Calculated properties

AgAl5PtSr [Imm2, #44] was studied in r²SCAN, where its unscreened intraband plasma energy equals 5.16 eV, its minimum Drude plasma frequency over polarization directions equals 4.80 eV, its lowest volume plasmon energy E_p equals 14.18 eV, its solar absorptivity of the opaque material equals 39 %, its light transmittance τ_v of a 10 nm layer equals 19 % and its width of the hyperbolic frequency range equals 0.00 eV. Within r²SCAN, Cr3CuTa2 [P63/mmc, #194] is found to have an unscreened intraband plasma energy of 3.54 eV, a lowest volume plasmon energy E_p of 20.03 eV, a solar absorptivity of the opaque material of 37 %, a light transmittance τ_v of a 10 nm layer of 14 % and an average imaginary part of the interband relative permittivity (800–2500 nm) of 49. ScRh4ZnGa2 [P4/mmm] was studied in r²SCAN, where its unscreened intraband plasma energy equals 3.81 eV, its minimum Drude plasma frequency over polarization directions equals 3.71 eV, its lowest volume plasmon energy E_p equals 14.13 eV, its solar absorptivity of the opaque material equals 48 %, its light transmittance τ_v of a 10 nm layer equals 22 % and its width of the hyperbolic frequency range equals 0.00 eV. Ga2YZn6 [P4/mmm, #123] was studied in r²SCAN, where its unscreened intraband plasma energy equals 5.85 eV, its minimum Drude plasma frequency over polarization directions equals 5.79 eV, its lowest volume plasmon energy E_p equals 13.57 eV, its quasi-static Q_LSPR (−ε_1/ε_2) at 633 nm equals 0.51, its solar absorptivity of the opaque material equals 32 % and its light transmittance τ_v of a 10 nm layer equals 18 %.